DFT results

crystal & symmetry & functional & result \\
\hline
In$_3$Ti$_9$O$_2$ & C2/m, no. 12 & r2SCAN meta-GGA & unit cell volume 439.0 Å³; number of formula units Z 2 \\
ZrBa$_4$N$_4$ & P$\bar{1}$, no. 2 & r2SCAN meta-GGA & unit cell volume 406.3 Å³; number of atoms in the cell 18 \\
Pd$_3$Hf$_5$ & P4/mmm, no. 123 & r²SCAN-L & unit cell volume (Z = 1) 153.4 Å³ \\
Nb$_8$Mn$_3$O$_{16}$ & Pmna, no. 53 & r2SCAN meta-GGA & unit cell volume (54 atoms) 651.8 Å³ \\